Calculated properties

DFT-PBEsol gives bcc sodium a cell volume V of 71.71 Å³ and a number of atoms in the cell of 2.
DFT (LDA) predicts that rock-salt MnO in Fm-3m has a unit cell volume of 79.20 Å³, a number of formula units Z of 4 and a volume per atom of 9.900 Å³.
MACE-MPA-0 (machine-learned potential) predicts that GeSe2 in Fdd2 has a unit cell volume of 691.3 Å³, a number of atoms in the cell of 24 and a volume per atom of 28.80 Å³.
DFT-r2SCAN gives KCuSc2S4 in Cmcm, No. 63 a cell volume V of 646.4 Å³, a number of formula units Z of 4 and a volume per atom of 20.20 Å³.
r2SCAN+rVV10 gives HgPd(CN)2 in Imm2 a volume of the conventional unit cell of 201.5 Å³ and a number of formula units Z of 2.
DFT-PBE predicts that ScPb2SbO6 in I4/mmm, No. 139 has a cell volume V of 274.2 Å³ and a number of atoms in the cell of 20.
DFT-PBE gives SrLaZnTaO6 in F-43m a cell volume of 526.3 Å³ and a number of formula units Z of 4.
DFT-r2SCAN gives V2Os7C in R3m, No. 160 a unit-cell volume (hexagonal axes) of 387.9 Å³ and a number of atoms in the cell of 30.
HISS predicts that Sr2PdIn3 in Cm, No. 8 has a conventional cell volume of 333.6 Å³, a number of atoms in the cell of 12 and a volume per atom of 27.80 Å³.
TM gives CaAgP in P6_3/mmc, No. 194 a volume of the conventional unit cell of 121.3 Å³ and a number of formula units Z of 2.
DFT-PBEsol gives Mg3HgSe2Te2 in P3m1, No. 156 a unit cell volume of 240.1 Å³, a number of formula units Z of 1 and a volume per atom of 30.01 Å³.
rVV10 gives Ca2RhZn3 in R-3m a volume of the unit cell (hexagonal axes, 18 atoms) of 347.5 Å³ and a volume per atom of 19.31 Å³.